We ran DFT-r2SCAN on N4 Nb1 Sc3 (space group Cmmm) and found that its unscreened Drude plasma energy is 5.28 eV, its unscreened plasma energy (minimum over polarisation directions) is 4.74 eV, its first (lowest) plasmon energy is 2.18 eV, its transparency window width above the plasmon energy is 0.16 eV, its quasi-static Q_LSPR (−ε1/ε2) at 633 nm is 0.82 and its solar absorptance at zero transmittance is 46 %. When Ba1 Ga3 Sr1 (space group Cmcm) is calculated with DFT-r2SCAN, the unscreened Drude plasma energy is 2.20 eV, the unscreened plasma energy (minimum over polarisation directions) is 0.83 eV, the first (lowest) plasmon energy is 10.52 eV, the quasi-static Q_LSPR (−ε1/ε2) at 633 nm is 0.09, the solar absorptance at zero transmittance is 52 % and the light transmittance τv of a 10 nm layer is 38 %. When Sr2Au3InAl4 (space group P-4m2) is calculated with DFT-r2SCAN, the unscreened Drude plasma energy is 5.10 eV, the unscreened plasma energy (minimum over polarisation directions) is 3.64 eV, the first (lowest) plasmon energy is 12.30 eV, the quasi-static Q_LSPR (−ε1/ε2) at 633 nm is 0.47, the solar absorptance at zero transmittance is 35 % and the light transmittance τv of a 10 nm layer is 30 %. When Ir1 Tc3 (space group P63/mmc) is calculated with DFT-r2SCAN, the unscreened Drude plasma energy is 6.38 eV, the unscreened plasma energy (minimum over polarisation directions) is 5.70 eV, the first (lowest) plasmon energy is 11.59 eV, the solar absorptance at zero transmittance is 33 %, the light transmittance τv of a 10 nm layer is 10 % and the width of the photon-energy range with hyperbolic dispersion is 0.00 eV. We ran DFT-r2SCAN on Y2Ni4GeP3 (space group P4mm) and found that its unscreened Drude plasma energy is 4.28 eV, its unscreened plasma energy (minimum over polarisation directions) is 4.10 eV, its first (lowest) plasmon energy is 17.83 eV, its solar absorptance at zero transmittance is 48 %, its light transmittance τv of a 10 nm layer is 32 % and its width of the photon-energy range with hyperbolic dispersion is 0.00 eV. We ran DFT-r2SCAN on C1 Sc5 Se4 (space group I4/mmm) and found that its unscreened Drude plasma energy is 3.77 eV, its unscreened plasma energy (minimum over polarisation directions) is 1.18 eV, its first (lowest) plasmon energy is 1.77 eV, its transparency window width above the plasmon energy is 0.00 eV, its solar absorptance at zero transmittance is 57 % and its light transmittance τv of a 10 nm layer is 59 %. When PtCu2Zn4 (space group I4/mmm) is calculated with DFT-r2SCAN, the unscreened Drude plasma energy is 5.27 eV, the unscreened plasma energy (minimum over polarisation directions) is 4.71 eV, the first (lowest) plasmon energy is 10.71 eV, the quasi-static Q_LSPR (−ε1/ε2) at 633 nm is 0.69, the solar absorptance at zero transmittance is 34 % and the light transmittance τv of a 10 nm layer is 28 %. When K2 Mg5 Pb3 (space group I4/mmm) is calculated with DFT-r2SCAN, the unscreened Drude plasma energy is 1.86 eV, the unscreened plasma energy (minimum over polarisation directions) is 0.42 eV, the first (lowest) plasmon energy is 9.89 eV, the solar absorptance at zero transmittance is 48 %, the light transmittance τv of a 10 nm layer is 16 % and the width of the photon-energy range with hyperbolic dispersion is 0.16 eV.